DFT results

Formula	Space group	Case	Method	Remark	Result
orthorhombic VMoNi₆	Pmm2	-	r2SCAN	-	unscreened Drude plasma energy 3.15 eV; minimum Drude plasma frequency over polarization directions 2.26 eV; ħω of the lowest plasmon 15.06 eV; solar-weighted absorptance of an optically thick sample 34 %; visible light transmittance of a 10 nm film 7 %; energy width ΔE of the hyperbolic window 0.00 eV
CeEu2Si4	Immm	-	r2SCAN	-	Vzz at the Eu nucleus -2.05 ×10²¹ V/m²; quadrupole asymmetry parameter for europium 0.42; absolute value of eQV_zz/h at the europium nucleus 44.8 MHz; max. NQR freq. (Eu) 13.0 MHz
Zn2MnPd2O8	C2/m	-	r2SCAN	-	hole effective mass perpendicular to the ab plane 1.9 m0; hole effective mass along the a axis 6.7 m0; hole mass along the b-axis 14 m0
β-Li₂BeSiO₄	-	-	r2SCAN	-	elastic constant C11 231 GPa; elastic constant C12 45.0 GPa; elastic constant C13 60.6 GPa; elastic constant C22 228 GPa; elastic constant C23 86.7 GPa; elastic constant C33 198 GPa
Hf2FeAl3	R-3m	-	r2SCAN + SOC	-	orbital moment per Fe atom (M ∥ c) 0.098 μB; mL(Fe) with spins along the a direction 0.078 μB
orthorhombic ZnNiCoO(PO₄)₂	Pnma	-	r2SCAN+U	-	distance to the convex hull 104 meV/atom; calculated density 4.10 g/cm^3
orthorhombic Fr₃CsPt₂H₄	Amm2	-	MS2	-	average volume per atom 26.4 Å3/atom
hexagonal YSi₂	P6/mmm	ε_[11̄00] = +1.2%, uniaxial	HSE06	-	lowest optical phonon frequency at Γ (imaginary shown as negative) 108.5 1/cm
LiVO2(TeO3)	P212121	Te on Li's site, in the growth that favours it most	r2SCAN with HSE06 band edges	-	formation energy with the Fermi level at midgap 0.38 eV
a-C₆₇Si₃₃ (mass density 2.208 g cm⁻³)	-	-	r2SCAN+rVV10	a learned potential made the glass; this method failed its lab check; its conductivities tend to be low	Allen-Feldman thermal conductivity at 600 K 1.15 W/m-K
orthorhombic YMoB₄	Pbam	-	r2SCAN	-	per-axis rms displacement of Y atoms from equilibrium at 0 K 0.032 Å; per-axis rms displacement of Mo atoms from equilibrium at 0 K 0.028 Å; per-axis rms displacement of B atoms from equilibrium at 0 K 0.053 Å
orthorhombic SbO(AsO₄)	P2₁2₁2₁	T/K = 300	r2SCAN	-	median group velocity of heat-carrying phonons along the direction of lowest thermal conductivity 2.2 km s⁻¹; median τ of heat-carrying phonons along the direction of lowest κ 18 ps
MgSe0.875Te0.125/CdSe on Hg0.4375Cd0.5625Se(110)	-	-	HSE06 + SOC	-	CBO (CdSe − MgSe₀.₈₇₅Te₀.₁₂₅) -1.138 eV; VBO (MgSe₀.₈₇₅Te₀.₁₂₅ − CdSe) -0.312 eV; computed bandgap of MgSe₀.₈₇₅Te₀.₁₂₅ 2.819 eV; computed bandgap of CdSe 1.368 eV
orthorhombic Ca₂AsN₃	Cmce	-	r2SCAN shifted to the HSE06 gap	-	n∞ 2.21; ε∞ 4.88; n at 589 nm 2.28; birefringence Δn at long wavelengths 0.108; birefringence at 589 nm 0.115; Abbe number Vd 25
tetragonal NaBVO₄	I4̄	-	r2SCAN	-	lowest optical phonon frequency at Γ (imaginary shown as negative) 136.3 1/cm
trigonal NiBiTe	P3m1	Sb at the Bi position (Sb_Bi), site fraction 1/9	HSE06	-	substitutional energy -0.07 eV